DFT results

V3InC (No. 63)
functional: r²SCAN
second-order elastic constant C11: 324 GPa
second-order elastic constant C12: 64.9 GPa
second-order elastic constant C13: 86.5 GPa
second-order elastic constant C22: 189 GPa
second-order elastic constant C23: 118 GPa
second-order elastic constant C33: 287 GPa

ZnBeTe2 (No. 115), n-type conduction
functional: HSE06+SOC
thermopower at room temperature for a doping level of 1e+18 cm⁻³: -347 uV/K
thermopower at room temperature for a doping level of 1e+19 cm⁻³: -166 uV/K
thermopower at room temperature for a doping level of 1e+20 cm⁻³: -76 uV/K
thermopower at room temperature for a doping level of 1e+21 cm⁻³: -48 uV/K

Sr2Ag2In (No. 15), (010) slab, 6.1 Å film
functional: mBEEF
remark: doubtful: it includes the strain energy of another functional's geometry
specific surface energy: 0.6 J/m²

Ca2Mg3Y (P4/mmm)
functional: GGA-PBEsol
density of electronic states g(E) within roughly 0.4 eV on either side of the Fermi level: 0.938 states/eV per atom